Computed values

1. Fe2 Ni3 Pt3 (P4mm): AM05 (remark: another spin order may be lower) magnetic moment 9.12 μB/formula unit
2. As3 Ba3 In1 (Pnma): r²SCAN+rVV10 magnetic moment 0.00 μB/formula unit
3. Bi4 O5 Te1 (C2/m): r²SCAN+rVV10 magnetic moment 0.00 μB/formula unit
4. Ba2N (dibarium nitride) (I4/mcm): r²SCAN+rVV10 (remark: the magnetic order is undecided) magnetic moment 0.70 μB/formula unit
5. In1 Li1 N4 Si2 (Pc): r2SCAN meta-GGA magnetic moment 0.00 μB/formula unit
6. Te9 V2 (C2/c): r²SCAN+rVV10 magnetic moment 0.00 μB/formula unit
7. MnIr3O8 (Immm): r2SCAN meta-GGA (remark: the magnetic order is undecided) magnetic moment 2.08 μB/formula unit
8. RbTa9C9 (P4/mmm): r2SCAN meta-GGA magnetic moment 0.00 μB/formula unit
9. Nb2 Se8 Ta1 V1 (R3m): r²SCAN+rVV10 magnetic moment 3.56 μB/formula unit
10. ScMgSb (P4/nmm): r2SCAN meta-GGA magnetic moment 0.00 μB/formula unit
11. Al1 Ga1 In1 K1 S4 (C2/c): HSEsol magnetic moment 0.00 μB/formula unit
12. FeNi2Te3 (R-3c): PBEsol+SOC (remark: another spin order may be lower) magnetic moment 2.18 μB/formula unit
13. Co6Ni2B (P4/mmm): r2SCAN meta-GGA magnetic moment 11.27 μB/formula unit
14. Cr2 Fe1 Mo1 (R-3m): r2SCAN meta-GGA (remark: doubtful) magnetic moment 0.00 μB/formula unit
15. Au1 Lu1 Se5 Zn3 (P3m1): r²SCAN+rVV10 magnetic moment 0.00 μB/formula unit
16. Li4 Ni5 O7 (P-3m1): r2SCAN meta-GGA (remark: the magnetic order is undecided) magnetic moment 0.00 μB/formula unit
17. Ba1 Ca2 N1 P1 (P63/mmc): r2SCAN meta-GGA magnetic moment 0.00 μB/formula unit
18. Cl1 Ga1 Mg1 S3 Zn1 (Pc): HSE06 hybrid DFT magnetic moment 0.00 μB/formula unit
19. C3 In2 N6 (C2): r2SCAN meta-GGA magnetic moment 0.00 μB/formula unit
20. F4 Ga2 Te1 (P21/c): r²SCAN+rVV10 magnetic moment 0.00 μB/formula unit
21. Co1 Fe1 (Cmmm): RPBE magnetic moment 4.45 μB/formula unit
22. Ge1 Li2 (Cmcm): r2SCAN meta-GGA magnetic moment 0.00 μB/formula unit
23. At1 Mn1 Se1 (Pmmn): r²SCAN+rVV10 magnetic moment 4.00 μB/formula unit
24. Mn6 V5 W1 (Cmmm): r2SCAN meta-GGA magnetic moment 2.19 μB/formula unit
25. Co4 Pt5 (I4/mmm): DFT-LDA magnetic moment 8.70 μB/formula unit
26. Ge2 O7 Sn2 (P-1): r2SCAN meta-GGA magnetic moment 0.00 μB/formula unit
27. Ba1 Pb1 Sn1 (Pnma): r²SCAN+rVV10 magnetic moment 0.00 μB/formula unit
28. C7 Ca3 Sc2 (I4/mmm): r2SCAN meta-GGA magnetic moment 0.00 μB/formula unit
29. Sr3(BO3)2 (strontium orthoborate) (R-3c): r²SCAN+rVV10 magnetic moment 0.00 μB/formula unit
30. B2 La1 Pt6 (C2/m): r2SCAN meta-GGA magnetic moment 0.00 μB/formula unit
31. Ir1 Ni3 O5 (Pmn21): r²SCAN+U magnetic moment 0.00 μB/formula unit
32. Pu1 Ru3 Ta2 (P4/mmm): r2SCAN meta-GGA magnetic moment 0.00 μB/formula unit